Crystal  Symmetry  Method  Remark  Result
La11Ni4Ag9  #65  r2SCAN  -  cell volume V 1199 Å³; number of atoms in the cell 48
Fe2VO4  #10  r2SCAN  -  volume of the conventional unit cell 71.33 Å³; number of atoms in the cell 7; volume per atom 10.19 Å³
LiCa24Mg7O32  Fmmm  r2SCAN0  -  unit-cell volume (Z = 4) 3226 Å³
Sn2SbVO6  #38  rev-vdW-DF2  -  unit cell volume 319.9 Å³; number of atoms in the cell 20
NaBaScSi2O7  #11  r2SCAN+rVV10  -  unit-cell volume (Z = 2) 317.0 Å³
YbPtGe  #62  r2SCAN  -  volume of the conventional unit cell 229.3 Å³; number of formula units Z 4; volume per atom 19.11 Å³
Zr2Nb3C2N3  #8  PET-OMAD-S (machine-learned potential)  -  unit cell volume 225.9 Å³; number of formula units Z 2; volume per atom 11.29 Å³
IrPdO2  #166  PBEsol  doubtful: two programs disagree under PBEsol  volume of the conventional unit cell (hexagonal axes) 148.4 Å³; number of atoms in the cell 12
rhombohedral BaTiO3  -  SevenNet-l3i5+D3(BJ) (machine-learned potential)  -  volume of the unit cell (hexagonal axes, 15 atoms) 197.1 Å³
HgZn2S3  #186  PET-OMat-S+D3(BJ) (machine-learned potential)  -  cell volume V 257.5 Å³; number of atoms in the cell 12
Co3SiP2  #36  PBE  -  cell volume 289.0 Å³; number of formula units Z 4; volume per atom 12.04 Å³
YRu2GaC  Cmcm  HSE06  -  unit-cell volume 310.5 Å³; number of formula units Z 4